Computed values

Compound  Space group  System  Functional  Remark  Result
PtNiCoTi  No. 47  -  r2SCAN meta-GGA  -  interband ε2 (0.5 eV) 17; interband ε2 (0.75 eV) 16; interband ε2 (1 eV) 21; interband ε2 (1.25 eV) 33; interband ε2 (1.5 eV) 47; interband ε2 (2 eV) 55
AgZn(SO4)2  C2/m  -  PBEsol+U  -  strongest infrared line 1059 cm-1; strongest infrared line's intensity 2911 km/mol; total infrared intensity 10045 km/mol; highest polar longitudinal frequency 1189 cm-1
Sn4CuNi2  No. 166  -  r2SCAN meta-GGA  -  bulk modulus 101 GPa
Ga3Au4AgBa2  No. 115  -  r2SCAN meta-GGA  -  mean Bader basin volume (Ba) 25.7 Å³; mean Bader basin volume (Ag) 21.0 Å³; mean Bader basin volume (Au) 27.0 Å³; mean Bader basin volume (Ga) 17.5 Å³
ordered Ga0.25Al0.75As0.25Sb0.75(11-20) slab  No. 156  10.7 Å film  MACE-MPA-0 (machine-learned potential)  -  surface energy 0.5 J/m²
Ru3MnRe3B3  No. 186  -  a learned potential, on a structure that the potential relaxed and DFT didn't  -  volume by a learned potential, on a structure that it relaxed and DFT didn't 11.36 Å³ per atom; formation energy by a learned potential, on a structure that it relaxed and DFT didn't -0.139 eV per atom; energy above rivals by a learned potential, on a structure that it relaxed and DFT didn't 111 meV per atom
periclase (magnesium monoxide)  -  B_Mg-Al_Mg associate  HSE06 hybrid DFT  Al_Mg–B_Mg(-1) has rearranged away from the named sites; Al_Mg–B_Mg can rearrange into a lower defect  transition level above valence band (+1/-1) 5.76 eV; transition level below conduction band (+1/-1) 0.79 eV
AlGaZnTe3Se  No. 1  hole carriers  r²SCAN+SOC  -  highest power factor over relaxation time (with a coefficient of at least 100 microvolt per K, 300 K) 5.5 ×10¹⁰ W/(m K² s); highest power factor over relaxation time (with a coefficient of at least 100 microvolt per K, 600 K) 25 ×10¹⁰ W/(m K² s)